Calculated properties

r²SCAN+rVV10 run on OsHg2Cl8 [C2/m, monoclinic], osmium-189 Mössbauer spectra finished: δ(Os) relative to the ¹⁸⁹Ir source = 0.84 mm/s